| Compound | Method | μ_spin(Mn) [μ_B] |
|---|---|---|
| Heusler Ru2MnSi | r2SCAN meta-GGA | 3.31 |